crystal & space group & method & L* value & a* value & yellowness (b*) & CIE 1976 a,b chroma \\
\hline
In4Ga5Sn & P4/nmm & DFT-r2SCAN & 93 & 0.00 & 1 & 1 \\
tetragonal Bi$_{3}$Ba$_{7}$O$_{2}$ & No. 139 & r2SCAN+rVV10 & 64 & -5 & 0.00 & 5 \\
orthorhombic In$_{4}$Ni$_{2}$MgSr & No. 38 & DFT-r2SCAN & 79 & 1 & 0.00 & 1 \\
monoclinic Y$_{4}$GePTe$_{2}$ & No. 10 & r2SCAN+rVV10 & 64 & 3 & 1 & 3 \\
orthorhombic AlGaPdRu & No. 47 & DFT-r2SCAN & 74 & 7 & 4 & 8 \\
tetragonal AgMg$_{7}$ & No. 139 & DFT-r2SCAN & 96 & 0.00 & 0.00 & 0.00 \\
hexagonal TlCdLa & No. 194 & DFT-r2SCAN & 79 & -3 & 9 & 9 \\
tetragonal Ru$_{4}$UB$_{4}$ & No. 142 & DFT-r2SCAN & 80 & 0.00 & 1 & 1 \\
monoclinic Bi$_{9}$I$_{2}$ & No. 11 & r2SCAN+rVV10 & 80 & 0.00 & -6 & 6 \\
double perovskite ReDyBa$_{2}$O$_{6}$ & - & DFT-r2SCAN & 37 & -4 & -12 & 12 \\
hexagonal Rh$_{3}$Sc & No. 194 & DFT-r2SCAN & 82 & 1 & 2 & 2 \\
tetragonal InCd$_{4}$Sr$_{5}$ & No. 123 & DFT-r2SCAN & 82 & -2 & 1 & 3 \\
monoclinic In$_{2}$Pt$_{2}$Pd$_{5}$ & No. 12 & DFT-r2SCAN & 81 & 1 & 4 & 4 \\
orthorhombic ZnAg$_{2}$Ca$_{6}$ & No. 69 & DFT-r2SCAN & 89 & -2 & 20 & 21 \\
orthorhombic AgCaSrTe$_{3}$ & No. 63 & r2SCAN+rVV10 & 43 & -3 & -16 & 16 \\
tetragonal Ag$_{4}$MgSc$_{5}$ & No. 123 & DFT-r2SCAN & 71 & 3 & 3 & 4 \\
hexagonal CoHf$_{6}$P$_{2}$ & No. 189 & DFT-r2SCAN & 77 & 4 & 2 & 4 \\
monoclinic Ir$_{2}$Rh$_{3}$Mg & No. 12 & DFT-r2SCAN & 88 & 0.00 & 1 & 1 \\
tetragonal Al$_{2}$Pd$_{4}$TiSc & No. 123 & DFT-r2SCAN & 74 & 1 & 9 & 9 \\
monoclinic Hf$_{6}$GeAs$_{3}$P$_{2}$ & No. 12 & DFT-r2SCAN & 72 & 0.00 & 1 & 1 \\
tetragonal SnAuNb$_{2}$ & No. 123 & DFT-r2SCAN & 75 & 3 & 3 & 4 \\
monoclinic SnScTe$_{3}$ & No. 11 & r2SCAN+rVV10 & 71 & -4 & -2 & 4 \\
Ti3Al4C6 & R-3m & DFT-r2SCAN & 61 & 3 & -5 & 6 \\
orthorhombic Sn$_{3}$Rh$_{2}$NiSc$_{2}$La & No. 38 & DFT-r2SCAN & 77 & 2 & 0.00 & 2 \\